[r2SCAN] Rh4SiAs3 in Pm: net moment = 0.00 μB/formula unit
[r2SCAN] NbHf2TiO8 in C2/m (remark: another spin order may be lower): magnetic moment per formula unit = 1.00 μB
[r2SCAN] ThGeO4 in I4_1/a: total magnetization per formula unit = 0.00 Bohr magnetons
[r²SCAN+rVV10] CaBaCl4 in I4_1/a: net moment per formula unit = 0.00 μB
[r²SCAN+rVV10] HgNa2O2 in I4/mmm: total magnetic moment = 0.00 μB per formula unit
[r2SCAN] TaW7 in Im-3m: net magnetic moment = 0.00 μB/formula unit
[r²SCAN+rVV10] Sn2CsIBr4 in I4/mcm: total spin moment per formula unit = 0.00 μB
[PBE] Al2BeCu2S5 in C222: total magnetic moment per formula unit = 0.00 μB
[PBE+U] Mo2VCsO8 in P-3m1 (remark: other calculations of this phase find no net moment): magnetic moment per formula unit = 2.00 μB
[r2SCAN] Rh2NiAl in Fm-3m: net magnetic moment = 2.06 μB/formula unit
[r2SCAN] Al7Co2Fe2 in C2/m: magnetic moment = 5.07 μB per formula unit
[PBE] AlCoSi in F-43m: magnetic moment = 0.00 μB/formula unit
[r²SCAN+U] NbNi2BO6 in Pnma: net magnetic moment = 0.00 μB per formula unit
[r2SCAN] KB4F13 in R3: magnetic moment = 0.00 μB/formula unit
[r2SCAN] Ba9Ge4O in I4/m: magnetic moment = 0.00 μB/formula unit
[r2SCAN] NiHf2B2 in Cmmm: net moment = 0.00 μB/formula unit
[LDA] Al2Rh3Fe in P4/mmm: magnetic moment per formula unit = 3.97 μB
[r2SCAN] TiSr2O3 in Immm: total spin moment = 0.00 μB/formula unit
[rSCAN] SnFe3 in Fm-3m: total magnetization per formula unit = 7.56 Bohr magnetons
[r2SCAN] Ba2IrO6 in Fm-3m: magnetic moment per formula unit = 0.81 μB
[r²SCAN+rVV10] BiAsO5 in Cc: total spin moment per formula unit = 0.00 μB
[r2SCAN] IrCs4S2O2 in P-1 (remark: another spin order may be lower): total magnetic moment per formula unit = 1.00 μB
[r2SCAN] Pu3CdRb2O12 in P1: net moment per formula unit = 2.00 μB
[PBEsol] Pb2RuMnGd in I-4m2 (remark: another spin order may be lower): net moment = 3.80 μB/formula unit
[PBEsol] NbAgF6 in P4_2/mcm: total spin moment per formula unit = 0.00 μB
[LDA (VWN)] L21 TiMnCo2: net moment per formula unit = 4.90 μB
[r2SCAN] Re2MgN4 in P2: total magnetic moment = 0.00 μB per formula unit
[r2SCAN] Y2FeSi2 in C2/m: total spin moment = 0.00 μB per formula unit
[r2SCAN] Ca3NbN3 in Cmcm: total magnetic moment per formula unit = 0.00 μB
[r²SCANh] Lu3KO5 in Pmn2_1: magnetic moment = 0.00 μB/formula unit
[r²SCAN+U] Au3FeO6 in C2/m: total spin moment per formula unit = 0.00 μB
[PBE+U] CaEu2Zn8 in Immm (remark: another spin order may be lower): total magnetic moment per formula unit = 14.76 μB